Simulation summary

With optB88-vdW, we obtain for CuAs2O4 (P42/mbc) a spin moment at the Cu site of 0.62 Bohr magnetons.